Calculated properties

Formula	Space group	Method	Result
orthorhombic EuIn₂Al₂	Imm2, No. 44	PBEsol	cell volume V (10 atoms) 236.8 Å³
orthorhombic AgPS	Pnma, No. 62	LDA	cell volume V 235.6 Å³; number of atoms in the cell 12
NbRu2NiAl2	Amm2	PBEsol	cell volume V (Z = 2) 163.5 Å³; volume per atom 13.62 Å³
SnNb2O6	C2/c	r2SCAN	cell volume V (36 atoms) 468.9 Å³
orthorhombic MgPd₆In₅	Cmmm, No. 65	r2SCAN	cell volume V (Z = 2) 412.1 Å³; volume per atom 17.17 Å³
trigonal Zn₂SSe	P3m1, No. 156	Stillinger-Weber (force field)	cell volume V (4 atoms) 85.69 Å³; volume per atom 21.42 Å³
monoclinic Mn₂InTiTe₅	P2₁/m, No. 11	r²SCAN+rVV10	cell volume V 959.8 Å³; number of formula units Z 4; volume per atom 26.66 Å³
monoclinic CaZn₃Ge₂	C2/m, No. 12	PET-OMAD-S (machine-learned potential)	cell volume V (24 atoms) 437.7 Å³